We ran PET-OMat-S (machine-learned potential) on tetragonal NaRhGe₃ (I4mm, no. 107) and found that its unit cell volume is 198.6 Å³ and its number of atoms in the cell is 10.
When triclinic V₉Se₈ (P1, no. 1) is calculated with MACE-MPA-0 (machine-learned potential), the unit cell volume (Z = 1) is 290.6 Å³ and the volume per atom is 17.09 Å³.
We ran r2SCAN+rVV10+SOC on Zr2MoRh (Fm-3m) and found that its unit cell volume (Z = 4) is 283.3 Å³.
We ran revPBE on InGaSb2 (P3m1) and found that its unit cell volume (4 atoms) is 135.8 Å³.
We ran PET-MAD-S 1.6 (machine-learned potential) on trigonal Sc₂InN₃ (P3̄m1, no. 164) and found that its unit cell volume is 70.17 Å³ and its number of formula units Z is 1.
We ran PBEsol on triclinic Ag₂InAlTe₂Se₂ (P1, no. 1) and found that its unit cell volume (8 atoms) is 227.2 Å³.
When BaCdAg2Zn (F222) is calculated with r2SCAN+SOC, the unit cell volume (Z = 4) is 501.2 Å³.
We ran LDA on trigonal Pb₂HgI₆ (P3m1, no. 156) and found that its unit cell volume is 336.6 Å³ and its number of atoms in the cell is 9.
When orthorhombic AlGaZnO₄ (Imma, no. 74) is calculated with MACE-MPA-0 (machine-learned potential), the unit cell volume (28 atoms) is 288.3 Å³.
We ran r2SCAN on monoclinic Cs₄CuHgAs₂ (C2/m, no. 12) and found that its unit cell volume (Z = 2) is 584.6 Å³.
We ran r2SCAN+rVV10 on tetragonal Rb₂TlZnCl₅ (I4/mcm, no. 140) and found that its unit cell volume (Z = 4) is 1032 Å³.
We ran HSE06 on beta-TaNO (P21/c) and found that its unit cell volume is 127.2 Å³ and its number of formula units Z is 4.
When Nb3V3As2 (R32) is calculated with PBE, the unit cell volume (hexagonal axes, 24 atoms) is 364.8 Å³ and the volume per atom is 15.20 Å³.
We ran PBE on hexagonal WPb₂ (P6₂22, no. 180) and found that its unit cell volume (9 atoms) is 204.9 Å³.
We ran r2SCAN+D3(BJ) on NbMoWReSe8 (Pmm2) and found that its unit cell volume is 246.3 Å³ and its number of atoms in the cell is 12.
We ran PBEsol on rhombohedral CdZnSSe (R3m, no. 160) and found that its unit cell volume (hexagonal axes) is 282.9 Å³ and its number of atoms in the cell is 12.